| compound | symmetry | functional | result |
|---|---|---|---|
| CrNbC2 | R-3m | DFT-PBE | unit cell volume (hexagonal axes, 12 atoms) 120.5 Å³ |
| tetragonal Zn$_2$CdAl$_2$ | No. 139 | PET-MAD-S 1.6 (machine-learned potential) | unit cell volume 178.7 Å³; number of atoms in the cell 10 |
| hexagonal Sc$_2$Br$_3$I$_3$ | No. 174 | DFT-PBE | unit cell volume 383.4 Å³; number of formula units Z 1 |
| cubic NaCaSb | No. 216 | r2SCAN+rVV10 | unit cell volume 394.0 Å³; number of atoms in the cell 12 |
| SrMg2As2 | C2/m | DFT-PBEsol | unit cell volume (Z = 2) 246.2 Å³ |
| BaAgZnSb2 | P4/nmm | DFT-r2SCAN | unit cell volume 278.5 Å³; number of formula units Z 2; volume per atom 27.85 Å³ |
| monoclinic Mg$_7$In$_5$ | No. 12 | DFT-r2SCAN | unit cell volume 553.9 Å³; number of formula units Z 2 |
| tetragonal BeHg$_4$Se$_5$ | No. 82 | DFT-HSE06 | unit cell volume 526.9 Å³; number of formula units Z 2 |